First-principles data

DFT (r2SCAN) predicts that the (0001) surface of BaSr2As2 [P-3m1] has a surface energy of 0.45 J/m2. DFT (r2SCAN) gives SrIrGe₃ [I4mm, no. 107] an interband ε2 (0.5 eV) of 40, an interband ε2 (0.75 eV) of 36, an interband ε2 (1 eV) of 37, an interband ε2 (1.25 eV) of 39, an interband ε2 (1.5 eV) of 39 and an interband ε2 (2 eV) of 13. r²SCAN shifted to the HSE06 gap gives double perovskite Sr₂LuReO₆ a refractive index at 589 nm (along c) of 0.02, a refractive index at 589 nm (along b) of 1.15 and a refractive index at 589 nm (perpendicular to the bc plane) of 2.63. r²SCAN with HSE06 band edges predicts that manganese replacing tin (MnSn) in SrSnS₃ [Pnma, no. 62] (remark: further charges may be stable) has a zero phonon line (hole capture at charge -1) of 1.04 eV. DFT (r2SCAN) predicts that BaPd₆Ag₆ [Immm, no. 71] has a field gradient Vzz (Ba) of 1.41 ×10²¹ V/m², a field gradient's asymmetry (Ba) of 0.65, a quadrupole coupling size (Ba) of 8.05 MHz and a highest NQR line (Ba) of 4.30 MHz. DFT (r2SCAN) gives Hf₃Si [Pm3̄n, no. 223] a bulk modulus of 123 GPa. r²SCAN+D3(BJ) predicts that Nb₃Mo₂ [I4/mmm, no. 139] has a formation energy of -0.12 eV/atom. r²SCAN+U gives Rb₂CuHgF₆ [I4/mmm, no. 139] a nearest neighbours (Cu–F) of 1.92 Å, a nearest neighbours (Hg–F) of 2.12 Å and a nearest neighbours (Rb–F) of 3.04 Å. DFT (r2SCAN) gives Pb2ZnF6 [P42/ncm] a mean electron effective mass of 0.79 m_e. r²SCAN+rVV10 gives the 121Sb Mössbauer effect in Sr₆SbS₄ [Cmcm, no. 63] an isomer shift against InSb (Sb) of 1.38 mm/s, a quadrupole coupling (Sb) of 6.92 mm/s, a field gradient Vzz (Sb) of -15.8 ×10²¹ V/m² and a field gradient's asymmetry (Sb) of 0.60. DFT (r2SCAN) gives NaLiS [P4/nmm, no. 129] a density of 1.97 g/cm³, an energy above competing phases of -10 meV/atom and a cohesive energy of 3.27 eV/atom. DFT (r2SCAN) predicts that CaZn(SO4)2 [C2/m] has a mean electron effective mass of 0.56 m_e. PET-OMat-S (machine-learned potential) predicts that La₂PtTe [R3̄m, no. 166] has a lowest optical phonon at the zone centre (negative if imaginary) of 68.43 cm⁻¹. r²SCAN+rVV10 gives SnO₂(100) deposited on AlF₃(011̄2) a work of separation of 1.41 J/m², a shortest distance across of 1.93 Å and an interface dipole of -2.25 eV. vdW-DF-cx gives Zr₂AuIn₃ [R3̄m, no. 166] a formation energy of -0.23 eV/atom. PET-OMAD-S (machine-learned potential) gives CuAuCdSnTe4 [I-4] a lowest optical phonon at the zone centre (negative if imaginary) of 27.16 cm⁻¹. r²SCAN and r²SCAN+rVV10 predicts that Ag₂WS₄ [P4̄2m, no. 111] has an electronic permittivity of 4.98, an ionic permittivity of 0.36, a refractive index of 2.23, a birefringence of 0.234, a reflectance below the gap of 0.145 and an electronic polarisability of 24.7 Å³ per formula unit. DFT (r2SCAN) predicts that IrAuSb4 [P21/c] has an absorption of a small sphere in water (400 to 700 nm) of 10 μm²/μm³ and an absorption of a small sphere in water (700 to 1350 nm) of 2.5 μm²/μm³. DFT (r2SCAN) gives RbLi₂(BH₄)₃ [P6₂22, no. 180] (remark: has imaginary modes) an electronic permittivity of 2.40, a refractive index of 1.55, a birefringence of 0.004, a reflectance below the gap of 0.047, an electronic polarisability of 13.6 Å³ per formula unit and a highest polar longitudinal frequency of 2481 cm-1. hybrid DFT (HSE06) gives KAg₂MnCl₆ [P1, no. 1] a calculated gap of one spin of 4.28 eV. DFT (PBEsol) gives PdGaO₂ [P6₃/mmc, no. 194] a density of states within about 0.2 eV of the Fermi level of 0.121 states/eV per atom, a shear modulus (Hill average) of 76.84 GPa, a Young's modulus (Hill average) of 202.8 GPa, an elastic constant C11 of 276.3 GPa, an elastic constant C12 of 110.6 GPa and an elastic constant C13 of 103.3 GPa. r²SCAN + spin-orbit coupling predicts that MgHgSe₂ [P3m1, no. 156] (remark: The undoped crystal's own electrons and holes change the coefficient by 10 μV/K or more up to 10¹⁸ per cm³ at 600 K and up to 10¹⁹ at 900 K, and the second set's often at heavier doping and lower temperature too. Those values, of which some even have their sign reversed, hang on the gap, and on giving electrons and holes the same relaxation time. r2SCAN usually makes a gap too narrow. HSE06 gives these bands a gap of 1.03 eV) has a undoped Seebeck coefficient with scattering by density of states (600 K) of -510 μV/K and a undoped Seebeck coefficient with scattering by density of states (900 K) of -331 μV/K. DFT (r2SCAN) predicts that SrCaB₁₂ [Fm3̄m, no. 225] has an interband ε2 (0.5 eV) of 0.00, an interband ε2 (0.75 eV) of 0.00, an interband ε2 (1 eV) of 0.01, an interband ε2 (1.25 eV) of 0.02, an interband ε2 (1.5 eV) of 0.03 and an interband ε2 (2 eV) of 0.16. r²SCAN with HSE06 band edges predicts that Sc₃W/a-SiO₂ (remark: a learned potential made the glass; doubtful) has a hole barrier of 5.968 eV. r²SCAN+rVV10 gives Ra₂AsI [R3̄m, no. 166] a formation energy of -1.62 eV/atom. DD-RSH-CAM predicts that V on W's site in Sr3WO6 [R-3] (site 3a at 0 0 0) (remark: further charges may be stable) has a transition level above valence band (+1/-1) of 2.77 eV, a transition level below conduction band (+1/-1) of 3.59 eV, a transition level above valence band (-1/-2) of 3.70 eV and a transition level below conduction band (-1/-2) of 2.66 eV. DFT (r2SCAN) predicts that Nb4V2C3S3 [C2/c] has a net magnetic moment of 0.00 μB/atom. DFT (r2SCAN) predicts that La₂AgO₄ [I4/mmm, no. 139] has a colour CIELAB (L*) of 33, a colour CIELAB (a*) of 1, a colour CIELAB (b*) of -7 and a colour CIELAB (C*) of 7. DFT (r2SCAN) gives Tl₂MnInO₆ [P1, no. 1] a largest spin moment within a sphere of 3.22 μB. r²SCAN+U predicts that Rb3Ac3PuO8 [R-3m] has a nearest neighbours (Pu–O) of 2.28 Å, a nearest neighbours (Ac–O) of 2.51 Å and a nearest neighbours (Rb–O) of 3.01 Å. DFT (PBEsol) predicts that a neutral Co vacancy (next to 2 Al, 6 Co and 4 Ti) in Ti2Co3Al3 [P4mm] (32-atom cell, from the pure elements) has a formation energy of 1.57 eV. DFT (r2SCAN) gives CaC₂O₄ [Pmna, no. 53] an elastic constant (C11) of 95.5 GPa, an elastic constant (C12) of 17.3 GPa, an elastic constant (C13) of 23.5 GPa, an elastic constant (C22) of 98.4 GPa, an elastic constant (C23) of 42.4 GPa and an elastic constant (C33) of 112 GPa.